Calculated properties

When YTa6C3S6 (C2/m, #12) is calculated with r2SCAN, the 44 component of the elastic stiffness tensor in Voigt notation is 58.7 GPa, the 55 component of the elastic stiffness tensor in Voigt notation is 58.7 GPa, the 66 component of the elastic stiffness tensor in Voigt notation is 94.0 GPa, the 15 component of the elastic stiffness tensor in Voigt notation is -0.5 GPa, the 25 component of the elastic stiffness tensor in Voigt notation is 3.6 GPa and the 35 component of the elastic stiffness tensor in Voigt notation is 2.1 GPa.
When Ca2PdPtGe4 (Amm2, #38) is calculated with r2SCAN, the 11 component of the elastic stiffness tensor in Voigt notation is 118 GPa, the 12 component of the elastic stiffness tensor in Voigt notation is 92.1 GPa, the 13 component of the elastic stiffness tensor in Voigt notation is 29.0 GPa, the 22 component of the elastic stiffness tensor in Voigt notation is 159 GPa, the 23 component of the elastic stiffness tensor in Voigt notation is 58.4 GPa and the 33 component of the elastic stiffness tensor in Voigt notation is 81.8 GPa.
When Ni4CuZn5 (P4/mmm, #123) is calculated with r2SCAN, the 11 component of the elastic stiffness tensor in Voigt notation is 235 GPa, the 12 component of the elastic stiffness tensor in Voigt notation is 99.0 GPa, the 13 component of the elastic stiffness tensor in Voigt notation is 152 GPa, the 33 component of the elastic stiffness tensor in Voigt notation is 175 GPa, the 44 component of the elastic stiffness tensor in Voigt notation is 114 GPa and the 66 component of the elastic stiffness tensor in Voigt notation is 71.0 GPa.
When BiCrSe3 (P21/m) is calculated with r2SCAN+rVV10, the 11 component of the elastic stiffness tensor in Voigt notation is 92.6 GPa, the 12 component of the elastic stiffness tensor in Voigt notation is 28.5 GPa, the 13 component of the elastic stiffness tensor in Voigt notation is 17.5 GPa, the 22 component of the elastic stiffness tensor in Voigt notation is 99.7 GPa, the 23 component of the elastic stiffness tensor in Voigt notation is 16.8 GPa and the 33 component of the elastic stiffness tensor in Voigt notation is 39.8 GPa.